Calculated properties

| compound | space group | theory | average volume per atom [Å³/atom] |
|---|---|---|---|
| cubic Sc<sub>4</sub>As<sub>3</sub>Se | Pm-3m | r²SCAN | 20.5 |
| monoclinic RbSeO<sub>2</sub>F | P2<sub>1</sub>/m | HSE06 | 21.3 |
| tetragonal K<sub>2</sub>CdGeTe<sub>4</sub> | I-42m | HSE06 | 34.4 |
| tetragonal LaAgMoWO<sub>8</sub> | I-4 | PET-OMAD-S (machine-learned potential) | 13.9 |
| monoclinic Rb<sub>2</sub>BaPb<sub>2</sub>S<sub>4</sub> | C2/m | r²SCAN+rVV10 | 32.4 |
| tetragonal CoPtNi<sub>2</sub>Si<sub>4</sub> | I4mm | PBEsol | 11.9 |
| monoclinic La<sub>2</sub>YAg<sub>2</sub> | P2<sub>1</sub>/m | r²SCAN | 28.3 |
| tetragonal Ti<sub>3</sub>Fe<sub>2</sub>Al | P4/mmm | r²SCAN | 13.8 |